crystal, symmetry, system, measured, theory, remark, result
GaCu2AuSc4, R-3m, -, -, HSE06, -, elastic constant C33 185.8 GPa; elastic constant C44 43.48 GPa; Poisson's ratio (Hill average) 0.284; longitudinal speed of sound in a polycrystal 4.938 km/s; transverse speed of sound in a polycrystal 2.713 km/s; elastic Debye temperature 341.3 K
TiV4C5, R-3m, +2% biaxial strain in the (0001) plane, -, r²SCAN+D3(BJ), -, calculated band gap 0.00 eV
Mg2Pd4BiSb, R-3m, -, -, r²SCAN, -, colour CIELAB (L*) 76; colour CIELAB (a*) 1; colour CIELAB (b*) -2; colour CIELAB (C*) 3
OsBa3N3, P63/m, -, -, r²SCAN shifted to the HSE06 gap, -, refractive index at long wavelengths 3.85; electronic permittivity 14.9; refractive index at 589 nm 2.19; birefringence at long wavelengths 0.129; birefringence at 589 nm 0.115; onset of direct absorption at 1 per μm 0.54 eV
pyroxene ZnCaGe2O6, -, "(110) surface, GeO2 termination above O, from the bulk band edges", -, HSE06, -, surface electron affinity 4.50 eV
Tutton salt K2Mg(SO4)2·6H2O, -, -, -, r²SCAN, -, static dielectric constant 5.2
Np3PbK4O12, Im-3m, -, -, r²SCAN+U, -, volume 16.2 Å³/atom
interface of In0.0625Ga0.9375As0.5625Sb0.4375 with In0.1875Al0.8125As0.6875Sb0.3125 (substrate: InP(001)), -, -, -, HSE06+SOC, -, electron barrier from the first layer into the second 0.531 eV; hole barrier from the first layer into the second 0.443 eV; calculated first layer's gap 0.648 eV; calculated second layer's gap 1.62 eV
NdTe2, P4/nmm, -, band gap = 0.48 eV, r²SCAN-L, 4f levels left out, calculated band gap 0.00 eV
Zn4Pd3Co2, P4/nmm, -, -, "r²SCAN+DMFT at 600 K with a fixed double counting, paramagnetic", -, paramagnet's gap by DMFT 0.0 eV; paramagnet's largest lasting local moment along one axis by DMFT 1.00 μB
K2TlAs, P21/m, -, -, r²SCAN+rVV10 shifted to the HSE06 gap, -, calculated onset above band gap 0.06 eV; onset of direct absorption at 10 per μm 1.62 eV; direct absorption at 589 nm 39 per μm; efficiency of an ideal solar cell 0.5 μm thick by direct absorption 28.3 %
RbNa2AcCl6, R3, -, -, r²SCAN+rVV10, -, energy above hull 88 meV/atom; cohesive energy 3.92 eV/atom; density 3.22 g/cm³; formation energy with spin-orbit coupling -2.436 eV/atom